{"formula": "ZrPt5Zn4 intermetallic", "sg": "P4/mmm", "case": "(110) facet, thickness t = 6.1 Å", "xc": "DFT-HSE06", "remark": "doubtful", "density of states within about 0.2 eV of the Fermi level [states/eV per atom]": 0.242}
{"formula": "MoCo7 intermetallic", "sg": "P-6m2", "xc": "PBEsol+SOC", "density of states within about 0.2 eV of the Fermi level [states/eV per atom]": 0.973, "largest spin moment on one atom [μB]": 1.626, "largest orbital moment on one atom, in size [μB]": 0.074}
{"formula": "Cu2GeTe3", "sg": "Imm2", "case": "under biaxial strain of -2% in the (010) plane", "xc": "r2SCAN-L", "density of states within about 0.2 eV of the Fermi level [states/eV per atom]": 0.150}
{"formula": "Hf2Zr2CN3", "sg": "Pmm2", "case": "on the lattice of Hf2Ti2CN3", "xc": "LAK", "density of states within about 0.2 eV of the Fermi level [states/eV per atom]": 0.263}
{"formula": "Cd2Au3Si", "sg": "R-3m", "xc": "DFT-HSE06", "density of states within about 0.2 eV of the Fermi level [states/eV per atom]": 0.272}
{"formula": "TiAl3-type TaPd3", "case": "under biaxial strain of -1.5% in the (001) plane", "xc": "TM", "density of states within about 0.2 eV of the Fermi level [states/eV per atom]": 0.344, "mean Fermi velocity [10⁵ m/s]": 5.404, "energy relative to the unstrained cell [meV/atom]": 8.004, "mean in-plane stress, positive in tension [GPa]": -5.706}
{"formula": "Hf2Pt6B", "sg": "Fm-3m", "case": "on the lattice of Ti2Pt6B", "xc": "TPSS", "density of states within about 0.2 eV of the Fermi level [states/eV per atom]": 1.033}
{"formula": "B19 WIr", "sg": "Pmma", "case": "+1.5% biaxial strain in the (100) plane, other dimensions held", "xc": "SCAN", "density of states within about 0.2 eV of the Fermi level [states/eV per atom]": 0.589, "mean Fermi velocity [10⁵ m/s]": 5.853, "energy relative to the unstrained cell [meV/atom]": 17.06, "mean in-plane stress, positive in tension [GPa]": 12.58}
{"formula": "rhodium copper telluride RhCuTe4", "sg": "P2/m", "case": "under an applied pressure of 2 GPa", "xc": "OFR2", "density of states within about 0.2 eV of the Fermi level [states/eV per atom]": 0.381}
{"formula": "HfZrTi2P2", "sg": "I4mm", "xc": "DFT-HSE06", "density of states within about 0.2 eV of the Fermi level [states/eV per atom]": 0.334}
{"formula": "Nb5Mn intermetallic", "sg": "P4/mmm", "case": "(110) facet, thickness t = 9.0 Å", "xc": "DFT-r2SCAN", "density of states within about 0.2 eV of the Fermi level [states/eV per atom]": 1.045}
{"formula": "PdAu intermetallic", "sg": "R-3m", "xc": "DFT (LDA)", "density of states within about 0.2 eV of the Fermi level [states/eV per atom]": 0.654, "mean Fermi velocity [10⁵ m/s]": 5.108}
{"formula": "Ti6O", "sg": "P-31m", "case": "+3.6% uniaxial strain along [0001]", "xc": "DFT (LDA)", "density of states within about 0.2 eV of the Fermi level [states/eV per atom]": 0.832, "energy relative to the unstrained cell [meV/atom]": 12.51, "uniaxial stress, positive in tension [GPa]": 7.836}
{"formula": "tin rhenium sulfide SnReS4", "sg": "Cm", "xc": "r2SCAN+rVV10", "density of states within about 0.2 eV of the Fermi level [states/eV per atom]": 0.158}
{"formula": "NbV2Se4Te2", "sg": "P3m1", "case": "spin-polarized, FM", "xc": "rev-vdW-DF2", "density of states within about 0.2 eV of the Fermi level [states/eV per atom]": 0.771, "spin polarisation near the Fermi level [%]": -22.33, "largest spin moment on one atom [μB]": 0.899}
{"formula": "Fe4Co3Pd intermetallic", "sg": "I41/amd", "case": "(110) facet, thickness t = 8.1 Å", "xc": "DFT-r2SCAN", "density of states within about 0.2 eV of the Fermi level [states/eV per atom]": 0.538, "spin polarisation near the Fermi level [%]": -43.56, "largest spin moment on one atom [μB]": 3.282}
{"formula": "PdWP2", "sg": "P63/mmc", "xc": "DFT-HSE06", "density of states within about 0.2 eV of the Fermi level [states/eV per atom]": 0.173, "shear modulus (Hill average) [GPa]": 84.05, "Young's modulus (Hill average) [GPa]": 221.1, "elastic constant C11 [GPa]": 285.4, "elastic constant C12 [GPa]": 143.7, "elastic constant C13 [GPa]": 155.0}
{"formula": "LaCuO", "sg": "P4/nmm", "case": "on the lattice of LaAuO", "xc": "HISS", "density of states within about 0.2 eV of the Fermi level [states/eV per atom]": 0.178}
{"formula": "rhombohedral Ni3C", "xc": "DFT-HSE06", "density of states within about 0.2 eV of the Fermi level [states/eV per atom]": 0.367}
{"formula": "CGe2Si2", "sg": "R3m", "xc": "DFT-PBEsol", "density of states within about 0.2 eV of the Fermi level [states/eV per atom]": 0.168, "shear modulus (Hill average) [GPa]": 45.82, "Young's modulus (Hill average) [GPa]": 117.6, "elastic constant C11 [GPa]": 124.9, "elastic constant C12 [GPa]": 45.52, "elastic constant C13 [GPa]": 71.01}
{"formula": "tungsten zinc silicide WZnSi2", "sg": "I-4m2", "case": "keeping the WZnAl2 lattice", "xc": "DFT-HSE06", "density of states within about 0.2 eV of the Fermi level [states/eV per atom]": 0.438, "mean Fermi velocity [10⁵ m/s]": 5.816}
{"formula": "VMnGa intermetallic", "sg": "I4mm", "xc": "DFT-r2SCAN", "density of states within about 0.2 eV of the Fermi level [states/eV per atom]": 0.971, "mean Fermi velocity [10⁵ m/s]": 2.359}
{"formula": "uranium copper phosphide UCuP2", "sg": "I4/mmm", "case": "+4.5% biaxial strain parallel to (001), zero out-of-plane strain", "xc": "AM05", "density of states within about 0.2 eV of the Fermi level [states/eV per atom]": 1.653, "spin polarisation near the Fermi level [%]": 76.21, "largest spin moment on one atom [μB]": 1.634}
{"formula": "BaSr3Zn2 intermetallic", "sg": "P4mm", "xc": "DFT-HSE06", "density of states within about 0.2 eV of the Fermi level [states/eV per atom]": 0.838, "shear modulus (Hill average) [GPa]": 11.73, "Young's modulus (Hill average) [GPa]": 28.30, "elastic constant C11 [GPa]": 38.87, "elastic constant C12 [GPa]": 4.64, "elastic constant C13 [GPa]": 8.23}
{"formula": "CuFeBi intermetallic", "sg": "P4/nmm", "case": "[001] axis strained uniaxially by -0.8%", "xc": "DFT (LDA)", "density of states within about 0.2 eV of the Fermi level [states/eV per atom]": 0.536, "spin polarisation near the Fermi level [%]": -20.89, "largest spin moment on one atom [μB]": 2.296, "orbital moment of the most magnetic element [μB]": 0.120, "energy relative to the unstrained cell [meV/atom]": 0.286, "uniaxial stress, positive in tension [GPa]": -0.689}
{"formula": "barium magnesium silver germanide BaMgAgGe2", "sg": "I-4m2", "case": "(100) facet, thickness t = 9.0 Å", "xc": "DFT-r2SCAN", "density of states within about 0.2 eV of the Fermi level [states/eV per atom]": 0.407}
{"formula": "LaScPt2Zn", "sg": "I-4m2", "case": "+1.5% biaxial strain in the (001) plane", "xc": "rMS-RPBEl", "density of states within about 0.2 eV of the Fermi level [states/eV per atom]": 0.707, "energy relative to the unstrained cell [meV/atom]": 3.309, "mean in-plane stress, positive in tension [GPa]": 1.790}
{"formula": "SrMgRh2Ge2", "sg": "P-3m1", "case": "on the lattice of CaMgRh2Ge2", "xc": "AM05", "density of states within about 0.2 eV of the Fermi level [states/eV per atom]": 0.521}
{"formula": "NiAuSn4 intermetallic", "sg": "P4/mmm", "xc": "OFR2", "density of states within about 0.2 eV of the Fermi level [states/eV per atom]": 0.397}
{"formula": "Er2BiN2", "sg": "I4/mmm", "xc": "DFT-PBEsol", "density of states within about 0.2 eV of the Fermi level [states/eV per atom]": 2.622, "spin polarisation near the Fermi level [%]": -78.55, "largest spin moment on one atom [μB]": 2.711}
{"formula": "Ni3GeTe2", "case": "2D sheet, parallel-stacked bilayer, Te on top of Ge", "xc": "OFR2", "density of states within about 0.2 eV of the Fermi level [states/eV per atom]": 0.569}
{"formula": "copper mercury lead sulfide Cu2HgPbS4", "sg": "I-42m", "xc": "LAK", "density of states within about 0.2 eV of the Fermi level [states/eV per atom]": 0.252}